According to r2SCAN meta-GGA, InN in F-43m has an indium 5s density of states at the Fermi energy per eV per indium atom of 0.00, an indium 5p density of states at the Fermi energy per eV per indium atom of 0.00 and a nitrogen 2p density of states at the Fermi energy per eV per nitrogen atom of 0.004.
According to r2SCAN meta-GGA, Fe5Si2B in I4/mcm has a CIELAB chroma C*ab of 4, a L* of 77.6, a CIELAB red–green component of 0.00, a CIE b* of 4, a minimum plasma frequency over polarization directions of 1.26 eV and an Ep,mid/Ep,max of the three principal plasma energies of 0.95.
According to HSE06 hybrid DFT, C14H16F2O2 in P-1 has a theoretical minimum direct band gap of 5.37 eV and a theoretical energy gap including spin-orbit interaction of 5.29 eV.
At the DFT-LDA level, VReFe4 in F-43m (ε_biax = +2% in the (001) plane) shows a V/N of 11.2 Å³/atom.
At the r2SCAN meta-GGA level, AgCr4NiSe8 in F-43m (remark: doubtful) shows a V/N of 20.8 Å³/atom.
According to r2SCAN meta-GGA, TaVNi in Imma has a nearest-neighbour spacing d(V–V) of 2.39 angstrom, a shortest V–Ni bond length of 2.45 angstrom and a shortest Ta–Ni bond length of 2.82 angstrom.
At the DFT (PBEsol) level, the point defect Bi_Te (next to 1 Ag and 2 In) in AgIn4AlTe8 in P-42m (on 1 of 16 sublattice sites) (remark: doubtful) shows a net μ_spin per cell of 0.329 μB and a largest local spin magnetic moment μ_spin of 0.073 μB.
According to r2SCAN meta-GGA, Sr2Au4Zn3Ge in P-4m2 has a ρλ along the worst axis of 50.2 ×10⁻¹⁶ Ω m².
According to r2SCAN meta-GGA, Ba3LaTa2O9 in P-3m1 has a bulk modulus B0 of 136 GPa.
According to r²SCAN+rVV10, Ba3SbBO3 in P6_3/mmc has an rms thermal displacement of Ba atoms parallel to c at 298 K of 0.104 angstrom, a root mean square atomic displacement (Ba, ⊥ c, 298 K) of 0.098 angstrom, an rms thermal displacement of Sb atoms parallel to c at 298 K of 0.097 angstrom, a root mean square atomic displacement (Sb, ⊥ c, 298 K) of 0.104 angstrom, an rms thermal displacement of B atoms parallel to c at 298 K of 0.103 angstrom and a root mean square atomic displacement (B, ⊥ c, 298 K) of 0.079 angstrom.
At the r2SCAN meta-GGA level, ScMg2Ag2 in Cmmm shows a σ_abs/V for a small spherical nanoparticle in water at λ = 400–700 nm of 18 μm²/μm³ and a σ_abs/V for a small spherical nanoparticle in water at λ = 700–1350 nm of 5.6 μm²/μm³.
At the r2SCAN meta-GGA level, Cu2PdSi in Cmcm shows an average net Bader charge per Cu atom of 0.06 e, an average net Bader charge per Pd atom of -0.46 e and an average net Bader charge per Si atom of 0.33 e.